hybrid DFT (HSE06) gives SrZrO2Se (No. 99) a conduction-band effective mass of 0.49 m₀.

r2SCAN with HSE06 band edges predicts that F_O in beta-magnesium molybdate (Wyckoff 8j, x = 0.14, y = 0.36, z = 0.61) (remark: further charges may be stable) has an emission linewidth at 300 K for hole capture by the 0 charge state of 0.70 eV.

hybrid DFT (HSE06) gives CdHgZn2Te2Se2 (No. 3) a mean atomic volume of 29.0 Å3/atom.

r2SCAN+rVV10 predicts that RbTl2UCl8 (No. 10) has a net spin moment of 0.08 μB/atom.

r2SCAN+rVV10 predicts that amorphous Pb40Te60 oxide (remark: a learned potential made the glass) has a constant-volume specific heat (harmonic approximation, 100 K) of 0.165 kJ/(kg K), a constant-volume specific heat (harmonic approximation, 150 K) of 0.212 kJ/(kg K), a constant-volume specific heat (harmonic approximation, 200 K) of 0.245 kJ/(kg K), a constant-volume specific heat (harmonic approximation, 250 K) of 0.269 kJ/(kg K), a constant-volume specific heat (harmonic approximation, 300 K) of 0.287 kJ/(kg K) and a constant-volume specific heat (harmonic approximation, 400 K) of 0.310 kJ/(kg K).

DFT (r2SCAN) gives Ta4GeB2As (No. 187) an avg. Bader vol. (Ta) of 13.4 Å^3, an avg. Bader vol. (Ge) of 19.8 Å^3, an avg. Bader vol. (B) of 12.4 Å^3 and an avg. Bader vol. (As) of 19.6 Å^3.

DFT (r2SCAN) predicts that TeS (No. 1) has a powder SHG coefficient of 150 pm/V, a maximum second-order NLO coefficient d for co-polarized fundamental and SH waves of 281 pm/V and a Miller δ of 0.119 pm/V.

DFT (r2SCAN) gives rhodium monoboride (No. 194) an optical dielectric constant (real part, 633 nm) of 9.2 and an imaginary part of the dielectric constant at a wavelength of 633 nm of 12.

DFT (r2SCAN) predicts that NaScAg2Cl6 (R3) (-0.75% biaxial strain in the (0001) plane) has a softest optical mode frequency at q = 0 (negative if unstable) of 37.82 1/cm, a relative permittivity εr (electronic contribution, averaged over directions) of 3.436, a static refractive index n(0) averaged over directions of 1.854 and a refractive index difference ne − no of -0.033.

DFT (r2SCAN) predicts that Zr2TaNbGe2 (No. 71) has a main component Vzz of the EFG tensor at Zr of -6.29 ×10²¹ V/m², an EFG asymmetry parameter η at the Zr site of 0.02, a size of the Zr NMR quadrupolar coupling CQ of 26.8 MHz, a position of the highest-frequency peak in the zirconium NQR spectrum of 8.03 MHz, a main component Vzz of the EFG tensor at Ta of -5.72 ×10²¹ V/m² and an EFG asymmetry parameter η at the Ta site of 0.88.

DFT (r2SCAN) predicts that Rb2Zn2OSe2 (No. 12) (remark: without LO-TO splitting) has a highest phonon wavenumber at q = 0 (without LO–TO splitting) of 652 1/cm.

r2SCAN+rVV10 predicts that CsBBr4 (No. 63) has an energy offset between the first and second valence bands of 0.00 eV.

r2SCAN+rVV10 predicts that the 119Sn Mössbauer spectrum of CeAg2SnBr8 (P2/m) has a Sn Mössbauer isomer shift with respect to CaSnO3 or SnO2 of 3.38 mm/s, a nuclear quadrupole splitting of Sn of 0.54 mm/s, a main component Vzz of the EFG tensor at Sn of -6.36 ×10²¹ V/m² and an EFG asymmetry parameter η at the Sn site of 0.32.

DFT (r2SCAN) predicts that a (1 1 0)-oriented molybdenum monophosphide surface (No. 109) (7.9 Å thick film) has a mean nearest-neighbour (NN) spacing of 2.370 Å, a z_max − z_min of the slab's atomic positions of 6.896 Å and a minimum interatomic distance of 2.288 Å.

r2SCAN+rVV10 predicts that Li2PtBr6 (No. 162) has an energy offset between the first and second valence bands of 0.04 eV.

DFT (r2SCAN) predicts that Hf2VFeAl2 (No. 38) has a smallest vanadium–vanadium separation d_min of 2.42 Å, a minimum vanadium–iron bond distance d_min of 2.47 Å, a minimum iron–aluminum bond distance d_min of 2.50 Å, a minimum hafnium–aluminum bond distance d_min of 2.99 Å and a minimum hafnium–vanadium bond distance d_min of 2.99 Å.

MS0 predicts that In5AlP4As2 (No. 156) has a hole eff. mass (directional harmonic avg.) of 0.163 m₀.

DFT (r2SCAN) predicts that CoPd7 (No. 139) has a net spin moment of 0.55 μB/atom.

PET-OMAD-S (machine-learned potential) gives B20 CoSi (P213) a longitudinal acoustic velocity (polycrystalline average) of 7.506 km/s, a polycrystalline shear wave velocity of 4.181 km/s and a θD^el of 632.3 K. Experiment gives CoSi (P213) a Debye temperature of 625 K (B20, from elastic constants).

DFT (r2SCAN) gives Rb2NiNp3O12 (No. 166) a magnetic moment on the nickel atom of 1.59 μB.

DFT (r2SCAN) gives Ra2RhNbO6 (No. 225) an energy above the ground-state hull of 0.0 meV atom⁻¹, an E_coh of 5.75 eV per atom, a density of 8.96 g/cm3 and a SOC-corrected formation energy of -2.565 eV per atom.

DFT (r2SCAN) predicts that Zn(HSeO3)2 (No. 14) has a main component Vzz of the EFG tensor at Zn of 4.22 ×10²¹ V/m², an EFG asymmetry parameter η at the Zn site of 0.46, a size of the Zn NMR quadrupolar coupling CQ of 12.4 MHz, a position of the highest-frequency peak in the zinc NQR spectrum of 3.59 MHz, a main component Vzz of the EFG tensor at H of 2.57 ×10²¹ V/m² and an EFG asymmetry parameter η at the H site of 0.15.

hybrid DFT (HSE06) gives the Y_Al-Li_Al complex in aluminium nitride a transition level ε(2-/-) measured from the VBM of 1.92 eV and a transition level ε(2-/-) measured down from the CBM of 3.68 eV.

DFT (r2SCAN) predicts that AgSc(CO3)2 (C2/c) has a hole band mass in a direction inclined at 6° to [001] of 7.2 m₀, a hole effective mass mh* at 6° from the (100) normal of 19 m₀ and a mh* along b of 30 m₀.

DFT (r2SCAN) gives K3Mg20In14 (Pm-3m) a C11 of 75.2 GPa, a C12 of 23.9 GPa and a C44 of 27.4 GPa.

DFT (r2SCAN) predicts that NbWCo (No. 70) has an orbital-resolved DOS at EF for Nb 4d (eV⁻¹ per Nb atom) of 1.11, an orbital-resolved DOS at EF for W 5d (eV⁻¹ per W atom) of 0.79 and an orbital-resolved DOS at EF for Co 3d (eV⁻¹ per Co atom) of 0.82.

r2SCAN+rVV10 predicts that Pm-3m FeRh (100) on Pm-3m Mg3NF3 (100) (remark: this method failed a lab check: work of separation) has a work of separation W_sep of 2.18 J/m².

r2SCAN+U+rVV10 gives chromium(IV) fluoride (No. 14) a main component Vzz of the EFG tensor at Cr of 12.3 ×10²¹ V/m², an EFG asymmetry parameter η at the Cr site of 0.45, a size of the Cr NMR quadrupolar coupling CQ of 44.7 MHz and a position of the highest-frequency peak in the chromium NQR spectrum of 23.1 MHz.

r2SCAN+U predicts that CoTeO3 (Pnma) (at 300 K) has a wavenumber below which modes carry 50% of the heat in a polycrystal with 100 nm grains of 70 1/cm and a wavenumber below which modes carry 90% of the heat in a polycrystal with 100 nm grains of 266 1/cm.

HSE06 + spin-orbit coupling predicts that n-type carriers in barium closo-dodecaborate (No. 159) has a thermopower at 900 K for a doping level of 1e+18 cm⁻³ of -767 uV/K, a thermopower at 900 K for a doping level of 1e+19 cm⁻³ of -569 uV/K, a thermopower at 900 K for a doping level of 1e+20 cm⁻³ of -374 uV/K and a thermopower at 900 K for a doping level of 1e+21 cm⁻³ of -196 uV/K.

DFT (r2SCAN) predicts that Pd5Pt2Zn (No. 55) has a main component Vzz of the EFG tensor at Zn of 0.68 ×10²¹ V/m², an EFG asymmetry parameter η at the Zn site of 0.30, a size of the Zn NMR quadrupolar coupling CQ of 2.00 MHz and a position of the highest-frequency peak in the zinc NQR spectrum of 0.591 MHz.

r2SCAN+rVV10 gives Ce2PdCuSb4 (No. 115) a main component Vzz of the EFG tensor at Pd of 0.40 ×10²¹ V/m², an EFG asymmetry parameter η at the Pd site of 0.03, a size of the Pd NMR quadrupolar coupling CQ of 6.40 MHz, a position of the highest-frequency peak in the palladium NQR spectrum of 1.92 MHz, a main component Vzz of the EFG tensor at Cu of 0.82 ×10²¹ V/m² and an EFG asymmetry parameter η at the Cu site of 0.02.